Simulation summary

Nd3CuGa3 (C2/m), (20-1) surface by RPBE → ΔE_C (RPBE) 2.17 eV
In₂N (R3̄m), cell parameters taken from Sc₂N by SCAN+rVV10 → mean density of states in a window of roughly ±0.2 eV centred on EF 0.252 states/eV per atom
Zr6Al7 (R-3m) by DFT (r2SCAN) → unscreened plasma frequency 2.27 eV, root mean square (RMS) electron velocity on the Fermi surface 2.62 ×10⁵ m/s, bulk resistivity × electron mean free path 27.9 ×10⁻¹⁶ Ω m², lowest plasma frequency ωp 2.11 eV, maximum plasma energy ħω_p 2.56 eV, resistivity scaling figure of merit ρλ for the best axis 24.0 ×10⁻¹⁶ Ω m²
lithium thiophosphate (Pmn2₁) by DFT (r2SCAN) (remark: signs depend on the cell's orientation) → nonlinear optical coefficient d33 -5.86 pm/V, nonlinear optical coefficient d32 4.28 pm/V, nonlinear optical coefficient d31 3.64 pm/V
SrMg2ZnGa (I4mm) by PET-OMAD-S (machine-learned potential) → G_Hill 16.59 GPa, Hill Young's modulus EH 43.62 GPa, C11 46.69 GPa, C12 35.26 GPa, C13 33.33 GPa, C33 56.44 GPa
ErKO₁₂P₄ (P2₁) by DFT (r2SCAN) → conduction-band effective mass 0.53 m0
Ba₂S₄Sn (Ama2) by r²SCAN+rVV10 → conduction-band effective mass 0.77 m0
InLa₃Pt (C2/m) by DFT (r2SCAN) → 5d orbital population per La atom (occupied states) 2.1, La 5d-band center vs. EF (occupied states) -1.80 eV, 4f orbital population per La atom (occupied states) 0.2, La 4f-band center vs. EF (occupied states) -1.78 eV, 5d orbital population per Pt atom (occupied states) 8.8, Pt 5d-band center vs. EF (occupied states) -3.85 eV